{"compound": "Ti6MnSn2", "space_group": "P-62m", "method": "DFT (r2SCAN)", "convex hull distance ΔE_hull [meV/atom]": 51, "cohesion energy [eV atom⁻¹]": 4.47, "density of states at the Fermi energy [per eV per atom]": 0.64, "bare electronic specific heat coefficient γ [mJ/(mol K²)]": 13.50, "calculated density [g/cm^3]": 6.06, "formation energy per atom including spin-orbit coupling [eV atom⁻¹]": -0.260}
{"compound": "AgCuGa₂Te₂Se₂", "space_group": "C2", "method": "r2SCAN+rVV10", "constant-volume heat capacity (Cv, 50 K) [J/(mol K)]": 81.6, "constant-volume heat capacity (Cv, 100 K) [J/(mol K)]": 144.0, "constant-volume heat capacity (Cv, 200 K) [J/(mol K)]": 181.6, "constant-volume heat capacity (Cv, 298 K) [J/(mol K)]": 191.2, "constant-volume heat capacity (Cv, 600 K) [J/(mol K)]": 197.6, "constant-volume heat capacity (Cv, 1000 K) [J/(mol K)]": 198.4}
{"compound": "Pd₃Zn₅", "space_group": "Fmmm", "method": "DFT (r2SCAN)", "convex hull distance ΔE_hull [meV/atom]": 36, "cohesion energy [eV atom⁻¹]": 2.91, "density of states at the Fermi energy [per eV per atom]": 0.33, "bare electronic specific heat coefficient γ [mJ/(mol K²)]": 6.32, "calculated density [g/cm^3]": 9.60}
{"compound": "CsCl-type CaHg", "space_group": "Pm-3m", "method": "DFT (r2SCAN)", "convex hull distance ΔE_hull [meV/atom]": 0.0, "cohesion energy [eV atom⁻¹]": 1.88, "density of states at the Fermi energy [per eV per atom]": 0.54, "bare electronic specific heat coefficient γ [mJ/(mol K²)]": 2.56, "calculated density [g/cm^3]": 7.55, "formation energy per atom including spin-orbit coupling [eV atom⁻¹]": -0.666, "lab value": "formation enthalpy -114 kJ/mol (298 K, Knudsen effusion mass spectrometry)"}
{"compound": "silver gallium telluride (AgGaTe2)", "space_group": "P4̄m2", "method": "DFT (PBEsol)", "lowest zone-center optical phonon frequency (negative if imaginary) [cm-1]": 37.02, "coefficient of linear expansion at room temperature averaged over the three principal axes [×10⁻⁶ K⁻¹]": 6.309, "Grüneisen γ(300 K)": 0.689, "heat capacity at room temperature under constant pressure [J/(mol K)]": 97.04, "standard entropy at 298.15 K [J/(mol K)]": 178.24, "lab value": "AgGaTe2 (I-42d): standard entropy 186.8 J/(mol K) (298 K, EMF); AgGaTe2 (chalcopyrite, I-42d): linear thermal expansion coefficient 9.12 10⁻⁶/K (301 K, average over axes, X-ray powder diffraction)"}
{"compound": "MnRhPd₁₄", "space_group": "Amm2", "method": "DFT (r2SCAN)", "convex hull distance ΔE_hull [meV/atom]": 32, "cohesion energy [eV atom⁻¹]": 4.20, "density of states at the Fermi energy [per eV per atom]": 1.06, "bare electronic specific heat coefficient γ [mJ/(mol K²)]": 40.0, "calculated density [g/cm^3]": 11.46}
{"compound": "ScTiGe", "space_group": "P4/nmm", "method": "DFT (r2SCAN)", "convex hull distance ΔE_hull [meV/atom]": 0.0, "cohesion energy [eV atom⁻¹]": 5.00, "density of states at the Fermi energy [per eV per atom]": 0.63, "bare electronic specific heat coefficient γ [mJ/(mol K²)]": 4.44, "calculated density [g/cm^3]": 4.93}
{"compound": "Ag₂ZnGa", "space_group": "P4/mmm", "method": "DFT (r2SCAN)", "convex hull distance ΔE_hull [meV/atom]": 74, "cohesion energy [eV atom⁻¹]": 2.47, "density of states at the Fermi energy [per eV per atom]": 0.23, "bare electronic specific heat coefficient γ [mJ/(mol K²)]": 2.16, "calculated density [g/cm^3]": 8.99}
{"compound": "Cu₂SiS₃", "space_group": "Fdd2", "method": "DFT (r2SCAN)", "constant-volume heat capacity (Cv, 50 K) [J/(mol K)]": 34.2, "constant-volume heat capacity (Cv, 100 K) [J/(mol K)]": 72.0, "constant-volume heat capacity (Cv, 200 K) [J/(mol K)]": 114.0, "constant-volume heat capacity (Cv, 298 K) [J/(mol K)]": 130.2, "constant-volume heat capacity (Cv, 600 K) [J/(mol K)]": 144.0, "constant-volume heat capacity (Cv, 1000 K) [J/(mol K)]": 147.6}
{"compound": "Fe₅Ir₆Ga", "space_group": "Cmmm", "method": "DFT (r2SCAN)", "convex hull distance ΔE_hull [meV/atom]": 3, "cohesion energy [eV atom⁻¹]": 5.99, "density of states at the Fermi energy [per eV per atom]": 0.25, "bare electronic specific heat coefficient γ [mJ/(mol K²)]": 7.1, "calculated density [g/cm^3]": 15.43, "formation energy per atom including spin-orbit coupling [eV atom⁻¹]": -0.232}
{"compound": "Ca₃Cu₇Zn₂", "space_group": "R3̄m", "method": "DFT (r2SCAN)", "convex hull distance ΔE_hull [meV/atom]": 22, "cohesion energy [eV atom⁻¹]": 3.18, "density of states at the Fermi energy [per eV per atom]": 0.51, "bare electronic specific heat coefficient γ [mJ/(mol K²)]": 14.5, "calculated density [g/cm^3]": 5.92}
{"compound": "CuGaGeP₃", "space_group": "C2", "method": "a learned potential, harmonic, at constant volume, without any electrons' part, on a structure that the potential relaxed and DFT didn't", "lattice specific heat Cv at 298 K (harmonic phonons, ML potential) [J/(mol K)]": 130.2}